Calculated properties

At the r2SCAN+U level, CoP$_4$O$_{12}$ [No. 4] shows an electron effective mass along b of 9.5 mₑ.
At the r2SCAN+rVV10 level, Rb2MgPa2Se6 [C2/m] shows an electron effective mass along b of 4.5 mₑ, a conduction-band effective mass at 5° from the a axis of 6.1 mₑ and an electron m* at 5° relative to the a–b plane normal of 48 mₑ.
According to r2SCAN+rVV10, sodium hexachloroniobate [No. 14] has a conduction-band effective mass at 4° from the a axis of 4.9 mₑ, an electron effective mass along b of 7.6 mₑ and an electron m* at 4° relative to the a–b plane normal of 23 mₑ.
According to r2SCAN+U+rVV10, MnCd$_2$Tl$_3$Cl$_9$ [No. 164] has a m$_e$* (∥ ab) of 0.32 mₑ and an effective mass of electrons along the crystallographic c axis of 0.36 mₑ.
At the r²SCAN level, CoCaSrN$_2$ [No. 12] shows an electron m* at 7° relative to the a–b plane normal of 0.73 mₑ, a conduction-band effective mass at 7° from the a axis of 1.3 mₑ and an electron effective mass along b of 6.7 mₑ.
According to r2SCAN+U, potassium tetrafluoromanganate(III) [No. 14] has an effective mass of electrons along the crystallographic c axis of 7.5 mₑ and an electron effective mass along b of 8.0 mₑ.
According to r²SCAN, ordered Ga$_{0.25}$Al$_{0.75}$N [No. 6] has an electron effective mass along b of 0.29 mₑ, an effective mass of electrons at an angle of 33° to the crystallographic c axis of 0.29 mₑ and an electron effective mass at 33° from the normal to the bc plane of 0.31 mₑ.
At the r2SCAN+U level, InFeCsF$_6$ [No. 5] shows an electron effective mass along b of 0.59 mₑ, a conduction-band effective mass along a of 0.60 mₑ and an effective mass of electrons along the crystallographic c axis of 0.75 mₑ.
At the r2SCAN+U level, Li$_4$Mn$_3$FeB$_4$O$_{12}$ [No. 1] shows an effective mass of electrons at an angle of 15° to the crystallographic c axis of 0.60 mₑ, a conduction-band effective mass at 15° from the a axis of 0.78 mₑ and a conduction-band effective mass 10° off the ac-plane normal of 0.99 mₑ.
At the r2SCAN+rVV10 level, BaCuBr5 [C2/c] shows an effective mass of electrons in the [10$\bar{1}$] direction of 0.30 mₑ, an electron effective mass along b of 0.77 mₑ and an effective mass m$_n$* for electrons 4° away from [101] of 35 mₑ.
At the r2SCAN+rVV10 level, Ag3CuS2 [R-3m] shows a m$_e$* (∥ ab) of 0.37 mₑ and an effective mass of electrons along the crystallographic c axis of 0.55 mₑ.
At the r2SCAN+rVV10 level, C$_{20}$H$_{14}$BN [No. 4] shows an electron effective mass along b of 6.6 mₑ and a conduction-band effective mass at 2° from the a axis of 6.7 mₑ.
At the r²SCAN level, weberite-type NbGd$_3$O$_7$ [No. 63] shows an effective mass of electrons along the crystallographic c axis of 0.92 mₑ, an electron effective mass along b of 2.2 mₑ and a conduction-band effective mass along a of 4.3 mₑ.
At the r²SCAN level, NaSbTeO$_6$ [No. 163] shows a m$_e$* (∥ ab) of 0.40 mₑ and an effective mass of electrons along the crystallographic c axis of 0.69 mₑ.
According to r²SCAN, ordered Ge$_{0.75}$Si$_{0.25}$ [No. 115] has a m$_e$* (∥ ab) of 0.13 mₑ and an effective mass of electrons along the crystallographic c axis of 0.13 mₑ.
At the r2SCAN+U level, OsNiRaO$_6$ [No. 149] shows a m$_e$* (∥ ab) of 1.1 mₑ and an effective mass of electrons along the crystallographic c axis of 1.5 mₑ.
According to r²SCAN, YbCO$_3$ [No. 59] has a conduction-band effective mass along a of 2.6 mₑ, an effective mass of electrons along the crystallographic c axis of 3.0 mₑ and an electron effective mass along b of 3.2 mₑ.
At the r²SCAN level, RbFr$_3$F$_4$ [No. 65] shows an effective mass of electrons along the crystallographic c axis of 0.36 mₑ, an electron effective mass along b of 0.37 mₑ and a conduction-band effective mass along a of 0.38 mₑ.
According to r2SCAN+rVV10, C$_3$H$_2$N$_2$O$_3$ [No. 14] has a conduction-band effective mass along a of 1.1 mₑ and an electron effective mass along b of 41 mₑ.
According to r²SCAN, AgZr2F11 [Ibam] has an effective mass of electrons along the crystallographic c axis of 1.8 mₑ and an electron effective mass along b of 9.5 mₑ.
At the r2SCAN+U level, CaW(PO4)2 [C2/m] shows a conduction-band effective mass along a of 37 mₑ.
At the r²SCAN level, NbYON$_2$ [No. 1] shows an effective mass m$_n$* for electrons 12° away from [1$\bar{1}$0] of 0.40 mₑ, an effective mass m$_n$* for electrons 13° away from [110] of 0.65 mₑ and an effective electron mass along c* of 31 mₑ.
At the r2SCAN+rVV10 level, C$_{24}$H$_8$O$_6$ [No. 14] shows an effective mass m$_n$* for electrons 19° away from [101] of 1.0 mₑ, an electron effective mass along b of 2.8 mₑ and an effective mass m$_n$* for electrons 33° away from [10$\bar{1}$] of 2.9 mₑ.
At the r²SCAN level, GaLi$_3$P$_2$ [No. 72] shows an electron effective mass along b of 0.29 mₑ, an effective mass of electrons along the crystallographic c axis of 0.41 mₑ and a conduction-band effective mass along a of 0.46 mₑ.
At the r²SCAN level, Ca2LaSbO6 [Pc] shows an electron effective mass along b of 0.62 mₑ, a conduction-band effective mass along a of 0.65 mₑ and an effective electron mass along c* of 0.68 mₑ.
At the r2SCAN+rVV10 level, In$_3$SBr$_7$ [No. 156] shows a m$_e$* (∥ ab) of 0.29 mₑ and an effective mass of electrons along the crystallographic c axis of 0.40 mₑ.
At the r²SCAN level, GaTlSb$_2$O$_8$ [No. 65] shows an effective mass of electrons along the crystallographic c axis of 0.18 mₑ, a conduction-band effective mass along a of 0.20 mₑ and an electron effective mass along b of 0.26 mₑ.
According to r²SCAN, rubidium hexahydroxostannate [No. 148] has a m$_e$* (∥ ab) of 0.44 mₑ and an effective mass of electrons along the crystallographic c axis of 0.42 mₑ.
According to r2SCAN+U, Ni$_3$Mg$_5$O$_8$ [No. 166] has a m$_e$* (∥ ab) of 4.2 mₑ and an effective mass of electrons along the crystallographic c axis of 12 mₑ.
At the r2SCAN+rVV10 level, C$_4$H$_7$LiO$_2$ [No. 14] shows an electron effective mass along b of 2.1 mₑ and an effective mass of electrons along the crystallographic c axis of 2.5 mₑ.
According to r2SCAN+rVV10, MgSrBaAs$_2$ [No. 36] has a conduction-band effective mass along a of 0.18 mₑ, an effective mass of electrons along the crystallographic c axis of 0.71 mₑ and an electron effective mass along b of 0.93 mₑ.
At the r²SCAN level, NaPrP2S6 [P21/c] shows an electron effective mass along b of 2.3 mₑ, an effective mass m$_n$* for electrons 11° away from [10$\bar{1}$] of 3.2 mₑ and an effective mass m$_n$* for electrons 14° away from [101] of 6.5 mₑ.